First-principles data

Co2NbSi (No. 225) by LDA -> total magnetic moment 1.31 μB/formula unit
CoNiO2 (No. 166) by r2SCAN+U -> total spin moment per formula unit 1.0 μB